C8H9CuF8N4Sb [P4/nmm] | HSE06 hybrid DFT | magnitude of the largest Cu magnetic moment within atomic spheres 0.72 μ_B
rhombohedral Sr2Fe3Sb(PO4)6 [R3] | HSE06 hybrid DFT | magnitude of the largest Fe magnetic moment within atomic spheres 4.11 μ_B